Calculated properties

* In(101) on top of ZrO2(001) (baddeleyite type): r2SCAN+rVV10 (remark: this method failed a lab check: a work of adhesion's change between two substrates) work of separation 0.63 J m-2, adhesion energy Wad (capped at twice the metal's surface energy) 0.63 J m-2, θc 77 deg
* hexagonal YAg6Al4 (space group P-6m2, #187): DFT (r2SCAN) Y-site Vzz -3.03 ×10²¹ V/m², η of the EFG at Y 0.00
* Hf2GaC (space group R3m), Ge substituting for Ga, 1 in 7: hybrid DFT (HSE06) (remark: doubtful) ΔE_sub -0.2 eV
* rhombohedral K2TaTe3O12 (space group R-3m, #166): DFT (r2SCAN) Re(ε) at 633 nm 2.3, imaginary permittivity ε″ at 633 nm 0.70
* Bi2Si2O7 (space group C2/m), (010) surface, ending in Bi over 2 O: DFT (r2SCAN) E_surf 0.5 J m-2
* LaRhF6 (space group Fm-3m): r2SCAN+SOC spin splitting of the valence band 0.00 meV, valence-band spin-splitting coefficient α 0.00 eV Å, conduction-band spin splitting 0.00 meV, conduction-band spin-splitting coefficient α 0.00 eV Å
* tetragonal Y2Os5P2 (space group P4/mmm, #123): DFT (PBEsol) shear modulus 89 GPa, E-modulus 234 GPa
* Ba3Au2Al2 (space group Immm): DFT (r2SCAN) N(EF) with SOC 0.60 per eV per atom
* triclinic ordered Cu2ZnSiSe2.5S1.5 (space group P1, #1): TM (remark: doubtful: it includes the strain energy of another functional's geometry) E_f -0.4 eV atom⁻¹
* triclinic SrCr2(P2O7)2 (space group P-1, #2): r2SCAN+U and HSE06 electronic part of the relative permittivity (εel) 2.94, ionic part of the relative permittivity 5.47, refractive index n 1.72, Δn 0.039, sub-gap reflectivity R 0.069, electronic polarizability 23.5 Å³ per formula unit
* tetragonal YZrRuIr (space group P4mm, #99): DFT (r2SCAN) (remark: metallic, and in good metals electrons carry most of the heat) B/G ratio 2.56, longitudinal speed of sound 4.78 km/s, shear sound velocity 2.42 km/s, mean acoustic wave velocity 2.72 km/s, Debye temperature 305 K, minimum lattice contribution to the thermal conductivity 0.76 W m-1 K-1
* orthorhombic La3Pt4Si4 (space group Immm, #71): DFT (r2SCAN) mean net atomic charge of La from Bader analysis 1.64 e, mean net atomic charge of Pt from Bader analysis -1.46 e, mean net atomic charge of Si from Bader analysis 0.24 e
* monoclinic TlAgHfSe3 (space group P21/m, #11): r2SCAN+rVV10 average volume per atom 25 Å³ per atom
* cubic YSc3O6 (space group Ia-3, #206), electrons as charge carriers: HSE06+SOC Seebeck coefficient S at T = 600 K and doping concentration 1e+18 cm⁻³ -589 uV/K, Seebeck coefficient S at T = 600 K and doping concentration 1e+19 cm⁻³ -391 uV/K, Seebeck coefficient S at T = 600 K and doping concentration 1e+20 cm⁻³ -201 uV/K, Seebeck coefficient S at T = 600 K and doping concentration 1e+21 cm⁻³ -59 uV/K
* Pd2NiAu3Sn6 (space group C2/m), (100) surface, 10.8 Å film: hybrid DFT (HSE06) (remark: doubtful: it includes the strain energy of another functional's geometry) E_surf 0.8 J m-2
* monoclinic GeSi2O6 (space group C2/c, #15), Cl replacing O, site 8f at 0.11 0.12 0.55: hybrid DFT (HSE06) (+/0) level relative to the valence band maximum 4.12 eV, (+/0) level's depth below the conduction band minimum 2.51 eV, (0/−) level relative to the valence band maximum 4.51 eV, (0/−) level's depth below the conduction band minimum 2.12 eV
* Ca2NbIr3 (space group P63/mmc): DFT (r2SCAN) Nb–Ir nearest-neighbor distance 2.64 Å, nearest-neighbour spacing d(Ca–Ca) 2.92 Å
* Y2O2(CO3) (space group Cmcm): DFT (r2SCAN) root-mean-square displacement of oxygen atoms along a at 298 K 0.101 Å, √⟨u_b²⟩ of O at 298 K 0.093 Å, rms displacement of O along c at 298 K 0.075 Å
* GaTeS3 (space group P21/c): r2SCAN+rVV10 shifted to the HSE06 gap n∞ 4.26, electronic part of the relative permittivity (εel) 18.1, index of refraction at 589 nm 2.46, birefringence in the long-wavelength limit 3.284, birefringence (λ = 589 nm) 1.536, direct-transition absorption onset at α = 1 × 10⁴ cm⁻¹ 0.69 eV
* tetragonal Au8Zn5Ga (space group I-4, #82): DFT (r2SCAN) partial DOS of Au 5d states at EF per eV and Au atom 0.066, partial DOS of Zn 3d states at EF per eV and Zn atom 0.007, partial DOS of Ga 4s states at EF per eV and Ga atom 0.11, partial DOS of Ga 4p states at EF per eV and Ga atom 0.39
* Sr3BiN (space group Pm-3m): derived from AMSET without the carriers' screening of phonons (r2SCAN's bands fitted to HSE06's, with spin-orbit coupling), and from the phonons' Boltzmann equation (r2SCAN) maximum p-type thermoelectric figure of merit at 600 K (κL scaled from 300 K) 0.176
* monoclinic Ca2FeNbO6 (space group P21/c, #14): r2SCAN+U Curie–Weiss temperature -107 K
* monoclinic CsRbHOBr (space group Cm, #8): HSE06+BSE ground-state direct-exciton binding energy 0.841 eV, lowest bright exciton energy 3.883 eV, BSE refractive index at 589 nm 1.753
* Fe2TaTe3 (space group P21/m): r2SCAN+rVV10 D(EF) 0.20 per eV per atom